Calculated properties

PbSb2O6-type CaSb2O6 (space group P-31m, No. 162) (-4.5% biaxial strain in the (0001) plane, other dimensions held) was studied in rev-vdW-DF2, where its electron band mass equals 0.42 mₑ.
Within r2SCAN+rVV10, C6H6AsBrO3 (space group P21/c) is found to have an electron band mass of 9.40 mₑ.
Within r2SCAN+rVV10, CaPa2S6 (space group P-31m) is found to have an electron band mass of 10.00 mₑ.
Within r2SCAN meta-GGA, PbFCl-type NdSF is found to have an electron band mass of 0.40 mₑ.
Within r2SCAN+rVV10, Rb2GeBr2F4 (space group I4/mmm, No. 139) is found to have an electron band mass of 0.61 mₑ.
Within DFT-LDA, CsNa2AsSe4 (space group I-42m, No. 121) is found to have an electron band mass of 0.62 mₑ.
C5H6IN3O2 (space group P2_12_12_1, No. 19) (at 1 GPa) was studied in r2SCAN+D4+SOC, where its electron band mass equals 5.69 mₑ.
K5NbO5 (space group C2/c, No. 15) was studied in r2SCAN meta-GGA, where its electron band mass equals 0.61 mₑ.
Within r2SCAN+rVV10, LiGaI4 (space group P2_1/c, No. 14) is found to have an electron band mass of 1.50 mₑ.
Within r2SCAN meta-GGA, LiBaLuO3 (space group Cmcm, No. 63) is found to have an electron band mass of 0.56 mₑ.
Within r2SCAN meta-GGA, ordered Sc0.5In0.25Al0.25N (space group P2/m, No. 10) is found to have an electron band mass of 0.53 mₑ.
Within r2SCAN meta-GGA, Pb2CrO4(TeO3) (space group P21/c) is found to have an electron band mass of 19.00 mₑ.